Computed values

crystal	symmetry	theory	unit cell volume [Å³]	number of atoms in the cell
orthorhombic LuTaN2O	Ima2, #46	SG4	240.0	20